DFT results

DFT (r2SCAN) gives PdNiLa₄N₄ (space group Cmmm, No. 65) a volume of the unit cell of 349.5 Å³ and a number of formula units Z of 2.